When La3YSc4Sb4 (space group I4mm, #107) is calculated with HSE, the computed band gap E_g is 0.00 eV.